Simulation summary

1. SrZn3 (space group C2/m, No. 12): r²SCAN volume of the unit cell (24 atoms) 485.3 Å³
2. NaGdSiS4 (space group P2_1, No. 4): HSE volume of the unit cell (Z = 2) 326.3 Å³, volume per atom 23.31 Å³
3. Sc2GeTe (space group R-3m): r2SCAN+rVV10 conventional cell volume (hexagonal axes, Z = 3) 277.4 Å³, volume per atom 23.12 Å³
4. LuF3 (space group P-3m1, No. 164): PET-OMat-S (machine-learned potential) unit cell volume (Z = 1) 55.30 Å³, volume per atom 13.83 Å³
5. ZrHfSi4 (space group C2/m): r²SCAN cell volume V 395.2 Å³, number of formula units Z 4, volume per atom 16.47 Å³
6. Y3SnSb4 (space group Pm-3m, No. 221): AM05 volume of the unit cell (8 atoms) 233.7 Å³
7. 4H-ZnS: LDA cell volume 147.6 Å³, number of atoms in the cell 8, volume per atom 18.45 Å³
8. LaWB4 (space group Pbam, No. 55): HSE cell volume (Z = 4) 274.6 Å³